r2SCAN meta-GGA run on Au2RbPSe4 [#23], (100) surface, 12.8 Å thick finished: E_surf = 0.25 J m⁻²
r2SCAN+rVV10 run on AlInAuCuTe4 [#82], (110) surface finished: E_surf = 0.70 J m⁻²
r2SCAN+D3(BJ)-ATM run on BaH2TeO2F4 [#31], (100) surface, 8.2 Å thick finished: E_surf = 0.30 J m⁻²
r2SCAN meta-GGA run on UPd5Al2 [I4/mmm], (100) surface finished: E_surf = 1.53 J m⁻²